- Nb$_{3}$GeB [Cmcm, no. 63]: r²SCAN Nb 4d orbital occupancy per atom 4.2, centre of gravity of the occupied Nb 4d states with respect to the Fermi energy -2.54 eV, Ge 4s orbital occupancy per atom 1.3, centre of gravity of the occupied Ge 4s states with respect to the Fermi energy -9.47 eV, Ge 4p orbital occupancy per atom 2.9, centre of gravity of the occupied Ge 4p states with respect to the Fermi energy -3.43 eV
- Ti$_{3}$PtGa$_{2}$ [P4/mmm, no. 123]: r²SCAN Ti 3d orbital occupancy per atom 2.9, centre of gravity of the occupied Ti 3d states with respect to the Fermi energy -1.80 eV, Pt 5d orbital occupancy per atom 8.9, centre of gravity of the occupied Pt 5d states with respect to the Fermi energy -4.17 eV, Ga 4s orbital occupancy per atom 1.1, centre of gravity of the occupied Ga 4s states with respect to the Fermi energy -6.97 eV
- BaCa2Ag2In2 [R-3m]: r²SCAN Ba 5p orbital occupancy per atom 6.0, centre of gravity of the occupied Ba 5p states with respect to the Fermi energy -13.91 eV, Ag 4d orbital occupancy per atom 9.8, centre of gravity of the occupied Ag 4d states with respect to the Fermi energy -4.72 eV, In 5s orbital occupancy per atom 1.6, centre of gravity of the occupied In 5s states with respect to the Fermi energy -5.30 eV
- Ni$_{9}$SiSb$_{2}$ [P4/mmm, no. 123]: r²SCAN Ni 3d orbital occupancy per atom 8.9, centre of gravity of the occupied Ni 3d states with respect to the Fermi energy -2.17 eV, Si 3p orbital occupancy per atom 3.0, centre of gravity of the occupied Si 3p states with respect to the Fermi energy -5.14 eV, Sb 5s orbital occupancy per atom 1.6, centre of gravity of the occupied Sb 5s states with respect to the Fermi energy -11.17 eV
- Rb$_{2}$TcClF$_{5}$ [I4mm, no. 107]: r²SCAN Rb 4p orbital occupancy per atom 6.0, DOS-weighted average of E − E$_{VBM}$ over occupied Rb 4p states -9.26 eV, Tc 4d orbital occupancy per atom 4.6, DOS-weighted average of E − E$_{VBM}$ over occupied Tc 4d states -3.17 eV, Cl 3p orbital occupancy per atom 5.5, DOS-weighted average of E − E$_{VBM}$ over occupied Cl 3p states -2.20 eV
- Mo$_{2}$Ni$_{3}$Si [Amm2, no. 38]: r²SCAN Mo 4d orbital occupancy per atom 5.4, centre of gravity of the occupied Mo 4d states with respect to the Fermi energy -2.67 eV, Ni 3d orbital occupancy per atom 8.8, centre of gravity of the occupied Ni 3d states with respect to the Fermi energy -2.47 eV, Si 3p orbital occupancy per atom 2.9, centre of gravity of the occupied Si 3p states with respect to the Fermi energy -5.27 eV
- LuCoO$_{2}$ [R-3m, no. 166]: r2SCAN+U Lu 5d orbital occupancy per atom 1.3, DOS-weighted average of E − E$_{VBM}$ over occupied Lu 5d states -5.22 eV, Lu 4f orbital occupancy per atom 14, DOS-weighted average of E − E$_{VBM}$ over occupied Lu 4f states -4.24 eV, Co 3d orbital occupancy per atom 7.5, DOS-weighted average of E − E$_{VBM}$ over occupied Co 3d states -2.71 eV
- Hf5Ti [Imm2]: r²SCAN Hf 5d orbital occupancy per atom 3.1, centre of gravity of the occupied Hf 5d states with respect to the Fermi energy -1.69 eV, Ti 3d orbital occupancy per atom 2.9, centre of gravity of the occupied Ti 3d states with respect to the Fermi energy -1.23 eV
- ZrRuPtZn [F-43m, no. 216]: r²SCAN Zn 3d orbital occupancy per atom 10, centre of gravity of the occupied Zn 3d states with respect to the Fermi energy -7.35 eV
- Ca$_{2}$Pd$_{3}$ZnAl$_{4}$ [P-4m2, no. 115]: r²SCAN Pd 4d orbital occupancy per atom 9.4, centre of gravity of the occupied Pd 4d states with respect to the Fermi energy -3.75 eV, Zn 3d orbital occupancy per atom 9.9, centre of gravity of the occupied Zn 3d states with respect to the Fermi energy -7.67 eV, Al 3p orbital occupancy per atom 2.5, centre of gravity of the occupied Al 3p states with respect to the Fermi energy -2.77 eV
- Mn$_{2}$Pt$_{5}$Al [Pbam, no. 55]: r²SCAN Mn 3d orbital occupancy per atom 5.5, centre of gravity of the occupied Mn 3d states with respect to the Fermi energy -2.95 eV, Pt 5d orbital occupancy per atom 9.1, centre of gravity of the occupied Pt 5d states with respect to the Fermi energy -3.48 eV, Al 3p orbital occupancy per atom 2.4, centre of gravity of the occupied Al 3p states with respect to the Fermi energy -4.54 eV
- Cs2PaNp3O12 [P-1]: r2SCAN+U Cs 5p orbital occupancy per atom 6.0, DOS-weighted average of E − E$_{VBM}$ over occupied Cs 5p states -7.52 eV, Pa 6d orbital occupancy per atom 1.6, DOS-weighted average of E − E$_{VBM}$ over occupied Pa 6d states -3.62 eV, Pa 5f orbital occupancy per atom 1.5, DOS-weighted average of E − E$_{VBM}$ over occupied Pa 5f states -2.30 eV
- HfV2Ni4As4 [Pm]: r²SCAN As 4s orbital occupancy per atom 1.6, centre of gravity of the occupied As 4s states with respect to the Fermi energy -12.36 eV, As 4p orbital occupancy per atom 3.8, centre of gravity of the occupied As 4p states with respect to the Fermi energy -4.61 eV
- IOCl [P21/c]: r2SCAN+rVV10 I 5p orbital occupancy per atom 3.4, DOS-weighted average of E − E$_{VBM}$ over occupied I 5p states -3.41 eV, Cl 3p orbital occupancy per atom 5.4, DOS-weighted average of E − E$_{VBM}$ over occupied Cl 3p states -2.18 eV, O 2p orbital occupancy per atom 4.6, DOS-weighted average of E − E$_{VBM}$ over occupied O 2p states -3.56 eV
- Pd$_{5}$Ga$_{2}$Al [Pbam, no. 55]: r²SCAN Pd 4d orbital occupancy per atom 9.3, centre of gravity of the occupied Pd 4d states with respect to the Fermi energy -3.55 eV, Ga 4s orbital occupancy per atom 1.1, centre of gravity of the occupied Ga 4s states with respect to the Fermi energy -7.27 eV, Ga 4p orbital occupancy per atom 2.1, centre of gravity of the occupied Ga 4p states with respect to the Fermi energy -4.23 eV
- Li$_{3}$V(HPO$_{4}$)(PO$_{4}$)(OH) [C2/m, no. 12]: r2SCAN+U V 3d orbital occupancy per atom 3.1, DOS-weighted average of E − E$_{VBM}$ over occupied V 3d states -2.14 eV, H 1s orbital occupancy per atom 0.3, DOS-weighted average of E − E$_{VBM}$ over occupied H 1s states -8.86 eV, P 3p orbital occupancy per atom 1.1, DOS-weighted average of E − E$_{VBM}$ over occupied P 3p states -6.61 eV
- LiTl(IO$_{3}$)$_{4}$ [P-1, no. 2]: r2SCAN+rVV10 Tl 6s orbital occupancy per atom 0.7, DOS-weighted average of E − E$_{VBM}$ over occupied Tl 6s states -5.78 eV, Tl 6p orbital occupancy per atom 0.7, DOS-weighted average of E − E$_{VBM}$ over occupied Tl 6p states -3.87 eV, I 5p orbital occupancy per atom 2.2, DOS-weighted average of E − E$_{VBM}$ over occupied I 5p states -5.00 eV
- Cs$_{6}$CdO$_{4}$ [P6$_{3}$mc, no. 186]: r2SCAN+rVV10 Cs 5p orbital occupancy per atom 5.9, DOS-weighted average of E − E$_{VBM}$ over occupied Cs 5p states -8.50 eV, Cd 4d orbital occupancy per atom 10, DOS-weighted average of E − E$_{VBM}$ over occupied Cd 4d states -6.50 eV, O 2p orbital occupancy per atom 5.4, DOS-weighted average of E − E$_{VBM}$ over occupied O 2p states -0.53 eV
- NpGe$_{2}$F$_{8}$ [C2/m, no. 12]: r2SCAN+rVV10 Np 6d orbital occupancy per atom 1.1, DOS-weighted average of E − E$_{VBM}$ over occupied Np 6d states -5.12 eV, Np 5f orbital occupancy per atom 3.7, DOS-weighted average of E − E$_{VBM}$ over occupied Np 5f states -0.81 eV, Ge 4s orbital occupancy per atom 1.6, DOS-weighted average of E − E$_{VBM}$ over occupied Ge 4s states -4.10 eV
- Na$_{2}$UO$_{2}$(P$_{2}$O$_{7}$) [Pna2$_{1}$, no. 33]: r²SCAN U 6d orbital occupancy per atom 1.7, DOS-weighted average of E − E$_{VBM}$ over occupied U 6d states -3.43 eV, U 5f orbital occupancy per atom 2.6, DOS-weighted average of E − E$_{VBM}$ over occupied U 5f states -1.70 eV, P 3p orbital occupancy per atom 1.1, DOS-weighted average of E − E$_{VBM}$ over occupied P 3p states -5.03 eV
- Fr2NaAlF6 [R-3m]: r²SCAN Al 3p orbital occupancy per atom 0.5, DOS-weighted average of E − E$_{VBM}$ over occupied Al 3p states -2.80 eV, F 2p orbital occupancy per atom 5.8, DOS-weighted average of E − E$_{VBM}$ over occupied F 2p states -1.24 eV
- BaGa$_{2}$Bi$_{2}$ [I4/mmm, no. 139]: r2SCAN+rVV10 Ba 5p orbital occupancy per atom 6.0, centre of gravity of the occupied Ba 5p states with respect to the Fermi energy -14.35 eV, Ga 4s orbital occupancy per atom 1.3, centre of gravity of the occupied Ga 4s states with respect to the Fermi energy -6.33 eV, Ga 4p orbital occupancy per atom 2.1, Bi 6s orbital occupancy per atom 1.7
- Tl$_{3}$MnSn$_{2}$Te$_{6}$ [C2/m, no. 12]: r2SCAN+rVV10 Tl 6s orbital occupancy per atom 1.8, centre of gravity of the occupied Tl 6s states with respect to the Fermi energy -5.14 eV, Tl 6p orbital occupancy per atom 1.3, Mn 3d orbital occupancy per atom 5.4, centre of gravity of the occupied Mn 3d states with respect to the Fermi energy -3.37 eV, Sn 5s orbital occupancy per atom 1.7
- Gd$_{4}$Si$_{3}$S$_{12}$ [P2$_{1}$/c, no. 14]: r²SCAN Gd 5d orbital occupancy per atom 1.7, Gd 4f orbital occupancy per atom 7.1, DOS-weighted average of E − E$_{VBM}$ over occupied Gd 4f states -4.58 eV, Si 3p orbital occupancy per atom 2.2, S 3p orbital occupancy per atom 4.6, DOS-weighted average of E − E$_{VBM}$ over occupied S 3p states -2.20 eV